Q: What does hybrid DFT (HSE06) give for willemite-type zinc germanate?
A: The unit cell volume (hexagonal axes, Z = 18) is 1691 Å³ and the volume per atom is 13.42 Å³.

Q: What does DFT-PBE give for orthorhombic Al₃In₂AsSb₄ (Imm2)?
A: The unit cell volume is 623.0 Å³ and the number of atoms in the cell is 20.

Q: What does r2SCAN+rVV10 give for RhC2O5 (P21/c)?
A: The unit cell volume (Z = 4) is 380.8 Å³.

Q: What does DFT (r2SCAN) give for orthorhombic LuYSi₂ (Amm2)?
A: The unit cell volume is 166.3 Å³ and the number of atoms in the cell is 8.